DFT results

GGA-PBEsol gives In2ScYN4 (#119) a c33 of 314.5 GPa, a c44 of 117.2 GPa, a Poisson's ratio νH in the Hill approximation of 0.262, an isotropic aggregate VP of 6.788 km/s, a speed of sound (shear waves, polycrystal) of 3.857 km/s and a Debye temperature from elastic constants of 546.7 K.
GGA-PBEsol predicts that wurtzite ZnSe (P63mc) has a c33 of 124.3 GPa, a c44 of 23.31 GPa, a Poisson's ratio νH in the Hill approximation of 0.312, an isotropic aggregate VP of 4.389 km/s, a speed of sound (shear waves, polycrystal) of 2.293 km/s and a Debye temperature from elastic constants of 270.8 K. Experimentally, ZnSe (F-43m) has a longitudinal speed of sound of 4.27 km/s (298 K), a transverse speed of sound of 2.46 km/s and a Debye temperature of 276 K. Experimentally, ZnSe (sphalerite, F-43m) has a Poisson's ratio of 0.28 (CVD material).